{"compound": "Cl₃SU", "space_group": "Imma, No. 74", "method": "DFT-HSE06", "calculated E_gap [eV]": 2.13}
{"compound": "Hf9Ta7N24", "space_group": "P2", "method": "DFT-r2SCAN", "calculated lowest direct bandgap [eV]": 1.70}